Calculated properties

## MoWSe2Te2 (P-6m2, No. 187)
LDA results
conventional cell volume (6 atoms): 128.7 Å³

## CuCo (P6_3/mmc, No. 194)
MEAM (force field) results
conventional cell volume: 46.46 Å³
number of formula units Z: 2

## In3ZrSc4 (I4/mmm, No. 139)
r²SCAN results
unit cell volume (Z = 2): 360.2 Å³

## PtNa2S2 (Immm, No. 71)
GGA-PBEsol results
volume of the conventional unit cell: 197.4 Å³
number of formula units Z: 2

## ZrIrBi (F-43m)
PET-OMAD-S (machine-learned potential) results
unit cell volume (12 atoms): 263.0 Å³

## Pb2MgI6 (C2/m, No. 12)
r2SCAN+D3(BJ) results
unit cell volume (18 atoms): 730.1 Å³

## AuNaO2 (C2/m, No. 12)
r²SCAN results
unit-cell volume: 106.5 Å³
number of formula units Z: 2

## W31Hf (Fm-3m, No. 225)
r²SCAN results
volume of the unit cell (128 atoms): 2049 Å³

## MgBrF (Cm, No. 8)
r2SCAN+rVV10 results
unit-cell volume: 118.6 Å³
number of formula units Z: 2
volume per atom: 19.76 Å³

## Mn3TaS8 (R-3m, No. 166)
rVV10 results
cell volume V (hexagonal axes): 686.5 Å³
number of formula units Z: 3

## Pb2MgBr5Cl (Cm, No. 8)
GGA-PBEsol results
unit cell volume (Z = 2): 545.3 Å³

## Al3Cu2Mo3 (P3m1, No. 156)
GGA-PBEsol results
conventional cell volume: 121.0 Å³
number of formula units Z: 1